Simulation summary

## YMg₅Pd (Cmcm), spin-orbit: if heavy
DFT-r2SCAN results
phonon-limited resistivity at 300 K along the best direction in r2SCAN, with any correction for spin-orbit coupling: 8.99 μΩ cm
ratio of the highest to the lowest resistivity by direction in r2SCAN, with any correction for spin-orbit coupling: 2.72
phonon-limited resistivity at 77 K by Ziman's formula in r2SCAN, with any correction for spin-orbit coupling: 2.51 μΩ cm
rise of the phonon-limited resistivity with temperature at 300 K in r2SCAN, with any correction for spin-orbit coupling: 0.361 % per K
Drude lifetime of the electrons at 300 K: 18.3 fs
plasma energy in r2SCAN: 4.19 eV

## B2 ScAg
DFT-r2SCAN results
phonon-limited resistivity at 300 K along the best direction in r2SCAN, with any correction for spin-orbit coupling: 20.42 μΩ cm

## Zr₃Ga₃C (Fd-3m)
DFT-r2SCAN results
phonon-limited resistivity at 300 K along the best direction in r2SCAN, with any correction for spin-orbit coupling: 127.78 μΩ cm

## B2 YRh, spin-orbit: if heavy
DFT-r2SCAN results
phonon-limited resistivity at 300 K along the best direction in r2SCAN, with any correction for spin-orbit coupling: 5.93 μΩ cm
ratio of the highest to the lowest resistivity by direction in r2SCAN, with any correction for spin-orbit coupling: 1.00
phonon-limited resistivity at 77 K by Ziman's formula: 1.14 μΩ cm
rise of the phonon-limited resistivity with temperature at 300 K in r2SCAN, with any correction for spin-orbit coupling: 0.350 % per K
Drude lifetime of the electrons at 300 K in r2SCAN, with any correction for spin-orbit coupling: 39.2 fs
plasma energy in r2SCAN, with any correction for spin-orbit coupling: 4.59 eV